Simulation summary

Zr2Pt9Al (P4/mmm, #123); r2SCAN meta-GGA; B_0 242 GPa
CuGaSe2 (P3m1), holes; r²SCAN + spin-orbit coupling (remark: The undoped crystal's own electrons and holes change the coefficient by 10 μV/K or more up to 10²⁰ per cm³ at 300 K, up to 10²¹ at 600 K and up to 10²¹ at 900 K, and the second set's often at heavier doping and lower temperature too. Those values, of which some even have their sign reversed, hang on the overlap, and on giving electrons and holes the same relaxation time. r2SCAN can close a real gap. HSE06 gives these bands no gap); peak thermoelectric power factor per relaxation time at 300 K 5.3 ×10¹⁰ W/(m K² s); peak thermoelectric power factor per relaxation time at 600 K 12 ×10¹⁰ W/(m K² s); peak thermoelectric power factor per relaxation time at 900 K 14 ×10¹⁰ W/(m K² s)
Ni3TeO8 (P2, #3); r²SCAN+U; per-atom electron population of the occupied O(2p) states 4.9; O 2p-band center vs. E_F (occupied states) -3.38 eV
Ag2MgO2 (I-42d, #122); r2SCAN meta-GGA; density ρ 6.71 g/cc; E_hull (compound itself excluded from the hull) 136 meV/atom; E_coh 3.77 eV atom⁻¹
UFe8Al4 (I4/mmm, #139); r2SCAN meta-GGA; optical absorption per unit volume of a small spherical particle in water between 400 and 700 nm 15 μm²/μm³; optical absorption per unit volume of a small spherical particle in water between 700 and 1350 nm 3.8 μm²/μm³
Ti(10-11)/InGaP2(100) [zincblende (110)]; r²SCAN+rVV10 with HSE06 band edges (remark: this method failed a lab check: a barrier's change between two metals on one substrate); electron Schottky barrier 0.739 eV; hole Schottky barrier 1.04 eV
MgTeO4 (P2/c, #13), Te(i); HSE06 hybrid DFT (remark: further charges may be stable); charge-state transition level (+4/+2) referenced to the VBM 2.20 eV; charge-state transition level (+4/+2) under the CBM 1.42 eV; charge-state transition level (+2/+1) referenced to the VBM 3.39 eV; charge-state transition level (+2/+1) under the CBM 0.23 eV; charge-state transition level (+1/0) referenced to the VBM 3.56 eV; charge-state transition level (+1/0) under the CBM 0.06 eV
Hf3ZrTi2N6 (P4/mmm, #123); r2SCAN meta-GGA; unit-cell parameter a 3.151 Å; lattice constant c 13.39 Å
MgHg2Te3 (Cm, #8), I(Te) (next to 2 Hg and 2 Mg), 1 in 18; PET-MAD-S 1.6 (machine-learned potential); substitutional energy -0.5 eV
Na6InF12 (R-3, #148); r²SCAN + spin-orbit coupling; MAE/V -0.0018 MJ/m³; E_MCA -0.0005 meV per magnetic atom; spin contribution to the magnetization 0.13 T
Nb3HfCN3 (I4mm, #107); MACE-MPA-0 (machine-learned potential); wavenumber of the lowest-lying optical phonon at the Brillouin zone centre (negative if imaginary) 82.84 cm⁻¹
CsCrSe2 (R-3m, #166); DFT (PBEsol) (remark: without LO-TO splitting); highest-frequency Γ mode without LO–TO splitting 250 cm⁻¹
Sc2Co5P3 (Cmc21, #36); r2SCAN meta-GGA; (ρλ)_max (worst transport axis) 122 ×10⁻¹⁶ Ω m²; spin polarization P of the electric current 31 %
V4WFe (P4/mmm, #123); r2SCAN meta-GGA; bare conduction-electron plasma energy E_p 4.73 eV; minimum principal-axis bare plasma energy ħω_p,min 3.10 eV; lowest plasmon energy 12.83 eV; quasi-static Q_LSPR (−ε_1/ε_2) at 633 nm 0.01; solar absorptance of an opaque sample 36 %; luminous transmittance of a 10 nm thick film 17 %
ScVO4 (Cmcm, #63), Mg(Sc); DD-RSH-CAM (remark: further charges may be stable); charge-state transition level (0/-1) referenced to the VBM 1.97 eV; charge-state transition level (0/-1) under the CBM 4.28 eV
Sr2ZnGa (P4/mmm, #123); r2SCAN meta-GGA; wavelength of the reflectance dip 680 nm; dip reflectance 59 %